crystal	space group	system	measured	theory	remark	result
GaNi2Y4Ge4	C2/m	-	-	r2SCAN, from the optical spectrum	-	plasma frequency of the conduction electrons 2.62 eV
CdCN2	R-3m	+1.5% uniaxial strain along [1-100], other dimensions held	-	PET-OMat-S (machine-learned potential)	-	energy relative to the unstrained structure 1.004 meV/atom; applied uniaxial stress (σ > 0 for tension) 1.529 GPa
HfScP2	P4/mmm	-	-	SevenNet-0 (machine-learned potential)	-	bulk modulus B0 125 GPa
MnBiSbO6	P-31c	-	-	r2SCAN + spin-orbit coupling	-	magneto-crystalline anisotropy energy density K_MCA 0.035 MJ/m³; magnetic anisotropy ΔE 0.025 meV per magnetic atom
Ga4CaO7	C2/c	Vac_O center, site 4e at 0 0.46 0.25	-	r2SCAN with HSE06 band edges	further charges may be stable	charge-state transition level (+2/0) referenced to the VBM 2.60 eV; charge-state transition level (+2/0) under the CBM 1.88 eV
BiSrBa3O6	R-3	Vac_Sr^0 center, Sr-rich	-	DFT-r2SCAN	-	total moment difference (final − initial) 0.0 μ_B
orthorhombic BaSi2	Pnma	-	band gap = 1.3 eV	B1WC	-	calculated band-gap energy 1.54 eV
CoMoNbTi	F-43m	-	-	AM05	-	D(E) averaged from about 0.2 eV below to about 0.2 eV above EF 0.658 states/eV per atom; max. atomic spin moment ms 0.000 μ_B